[r2SCAN with HSE06 band edges] ZnBaP2O7 in P-1, no. 2, interstitial zinc (Zn(i)), at the defect's most favorable μ limit (remark: further charges may be stable): formation energy with Fermi level in mid gap = 2.50 eV
[r2SCAN and r2SCAN+rVV10] Ca3Sr3As4P2 in P-62m, no. 189: refractive indices for light polarised (across c) = 2.477, refractive indices for light polarised (along c) = 3.135
[DFT-r2SCAN] MnY3C4 in Immm, no. 71: formation energy = -0.35 eV per atom
[DFT-r2SCAN] Ta12P7 in P-6: permittivity at 633 nm (ε1) = -0.07, permittivity at 633 nm (ε2) = 29
[r2SCAN+D3(BJ)-ATM] CuSe2Cl in P2_1/c, no. 14, 2D form, 2-layer slab: cleavage energy = 0.28 J/m²
[r2SCAN+rVV10] GaZn2Ba6 in Fmmm, no. 69: density = 4.45 g/cm³, energy above competing phases = 0 meV/atom, states at Fermi level = 0.85 per eV per atom
[r2SCAN+rVV10] La3Ba2Se6 in C2/m, no. 12: electrons per atom (filled shells, Ba 5p) = 6.0, band centre from the Fermi level (filled shells, Ba 5p) = -14.48 eV, electrons per atom (filled shells, La 5d) = 1.9, electrons per atom (filled shells, La 4f) = 0.2, band centre from the Fermi level (filled shells, La 4f) = -3.22 eV, electrons per atom (filled shells, Se 4p) = 4.9
[the study of adsorption in HSE06+D4 (starting from r2SCAN+rVV10's structures)] In2BaTe2S2(011) slab in Cccm, no. 66: adsorption energy of O by HSE06+D4 = 1.45 eV, adsorption energy of S by HSE06+D4 = -0.14 eV, adsorption energy of O less that of S by HSE06+D4 = 1.596 eV
[r2SCAN+rVV10 shifted to the HSE06 gap] ZnFr2S2 in Ibam, no. 72: refractive index at 589 nm (along a) = 2.12, refractive index at 589 nm (along b) = 2.12, refractive index at 589 nm (along c) = 2.20
[DD-RSH-CAM] molybdenite (MoS2) in P6_3/mmc, no. 194, antisite sulfur on the molybdenum sublattice (S(Mo)): zero phonon line (hole capture at charge -1) = 0.78 eV, relaxation energy (hole capture at charge -1) = 0.04 eV, emission peak if radiative (hole capture at charge -1) = 0.74 eV, emission width at 300 K (hole capture at charge -1) = 0.11 eV
[r2SCAN+rVV10] Rb5US6 in C2/m: formation energy = -1.37 eV per atom
[DFT-r2SCAN] Al4Ir2NiCa in R-3m, no. 166: plasma frequency = 4.20 eV, rms Fermi velocity = 5.68 ×10⁵ m/s, resistivity times mean free path = 19.6 ×10⁻¹⁶ Ω m², lowest plasma frequency = 1.86 eV, highest plasma frequency = 4.97 eV, resistivity times mean free path along best axis = 15.2 ×10⁻¹⁶ Ω m²
[DFT-r2SCAN] AgLa2Si2 in P4/mbm, no. 127: reflectance (450 nm) = 50 %, reflectance (550 nm) = 47 %, reflectance (633 nm) = 47 %, reflectance (650 nm) = 46 %
[DFT-r2SCAN] Zr4N3 in P-1, Mo substituting for Zr (5-fold site), 1 in 16: lattice constant a = 3.248 Å, lattice constant b = 5.596 Å, lattice constant c = 5.593 Å, mean distance from the doped site to its 5 nearest neighbours = 2.293 Å, change in volume per atom = -1.361 %
[DFT-r2SCAN] Sm8Sb3O8(20-5) slab in C2/m, no. 12: work function = 3.10 eV
[DFT-HSE06] Ge8Se7S in P-1, no. 2, cobalt incorporated on the germanium sublattice (Co(Ge)), 2i site at (0.33, 0.73, 0.63): zero phonon line (hole capture at charge -1) = 0.95 eV, relaxation energy (hole capture at charge -1) = 0.19 eV, mean phonon energy (hole capture at charge -1) = 21 meV, lower bound on the Huang Rhys factor (hole capture at charge -1) = 8.8, classical barrier to nonradiative capture (hole capture at charge -1) = 0.78 eV, emission peak if radiative (hole capture at charge -1) = 0.76 eV
[DFT-r2SCAN] BeMn4 in Pm-3m, no. 221: largest atomic moment = 4.59 μB, magnetisation = 0.85 T, size of the spin polarisation at Fermi level = 33 %, lead of parallel spins over the best other order = -129 meV per magnetic atom
[SCAN] C4H3N3 in Pc: computed smallest direct gap = 4.702 eV
[r2SCAN+rVV10] C6H8O6U in P-1, no. 2: elastic constant (C24) = 6.6 GPa, elastic constant (C25) = 1.5 GPa, elastic constant (C26) = 27.0 GPa, elastic constant (C34) = 1.5 GPa, elastic constant (C35) = 1.9 GPa, elastic constant (C36) = 2.2 GPa
[HSE06 with r2SCAN's spin-orbit shift] phosphorene on SnSe2 (remark: unreliable, as it has next to no gap): computed lower sheet's gap = 1.45 eV, computed upper sheet's gap = 1.55 eV
[DFT-r2SCAN] Ga2SrSb2O7 in R32, no. 155: bulk over shear modulus = 3.43, longitudinal sound speed = 4.10 km/s, transverse sound speed = 1.88 km/s, mean sound speed = 2.12 km/s, Debye temperature = 246 K, minimum lattice thermal conductivity = 0.66 W/(m K)
[HSE06 on a learned potential's paths] Hg2Cd3SeS4 in I-4m2, Cd migration by the vacancy mechanism, charge: 2, path: the easiest: migration barrier = 0.93 eV
[DFT-r2SCAN] SrNF in C2/m: energy above hull = 30 meV/atom, cohesive energy = 4.91 eV/atom, density = 4.21 g/cm³
[DFT-r2SCAN] Sn6AsTe3S2 in C2/m: density of states within about 0.4 eV of the Fermi level = 0.291 states/eV per atom